DFT results

Compound, Symmetry, Case, Method, Energy to exchange two nearby atoms [eV]
CaLaPtGe2, "C2/m, no. 12", "single Ca ↔ La site swap, charge: 0", r2SCAN meta-GGA, 0.35
MgCuP, Pnma, "Cu and Mg on each other's sites, charge: 0", r2SCAN meta-GGA, 1.22
alpha-La2W2O9, -, "single La ↔ W site swap, charge: 0", r2SCAN meta-GGA, 4.53